1. rutile-type ZrO$_{2}$: PBEsol unit-cell volume 76.29 Å³, number of formula units Z 2
2. In$_{2}$Ga$_{2}$AsSb$_{3}$ [#25]: r2SCAN unit-cell volume 242.4 Å³, number of atoms in the cell 8
3. intermetallic Ti$_{2}$CoAl$_{3}$ [#123]: HSE06 unit-cell volume (Z = 1) 86.17 Å³
4. Ga$_{5}$N$_{3}$Se$_{2}$S [#25]: PBEsol unit-cell volume (Z = 1) 171.3 Å³
5. red bronze KMo$_{3}$O$_{9}$: BEEF-vdW unit-cell volume (Z = 4) 769.1 Å³
6. niobium tungsten vanadium germanide (NbWV$_{2}$Ge$_{8}$) [#47]: PET-OMAD-S (machine-learned potential) unit-cell volume 178.5 Å³, number of formula units Z 1, volume per atom 14.87 Å³
7. intermetallic CaScAgAu [#99]: r2SCAN unit-cell volume (4 atoms) 87.52 Å³
8. barium strontium mercury phosphide (BaSrHg$_{2}$P$_{2}$) [#164]: PBEsol unit-cell volume (6 atoms) 156.8 Å³
9. ordered Hg$_{0.8}$Zn$_{0.2}$Te [#119]: MACE-MPA-0+D3(BJ) (machine-learned potential) unit-cell volume 678.2 Å³, number of atoms in the cell 20
10. Pd4H3 [R-3m]: r²SCAN+rVV10 unit-cell volume (hexagonal axes) 199.1 Å³, number of atoms in the cell 21
11. La$_{2}$Au$_{4}$Zn$_{2}$GaSn [#21]: PBEsol unit-cell volume (20 atoms) 425.1 Å³
12. baddeleyite-type NbNO [P21/c]: PBEsol unit-cell volume 126.5 Å³, number of atoms in the cell 12
13. intermetallic Zr$_{2}$Co$_{2}$In [#127]: r2SCAN unit-cell volume (10 atoms) 174.3 Å³
14. KCoO2 [I-42d]: r2SCAN unit-cell volume 233.4 Å³, number of atoms in the cell 16
15. epsilon-Ti2N [P42/mnm]: r²SCAN+D3(BJ) unit-cell volume 72.54 Å³, number of atoms in the cell 6, volume per atom 12.09 Å³
16. potassium beryllium arsenide (K$_{4}$BeAs$_{2}$) [#166]: LDA unit-cell volume (hexagonal axes, 21 atoms) 660.8 Å³